DFT results

At the r2SCAN meta-GGA level, Zn₂OSe (I4̄2d, no. 122) shows an energy above hull of 102 meV/atom, a cohesive energy of 3.22 eV/atom and a density of 5.71 g/cm³.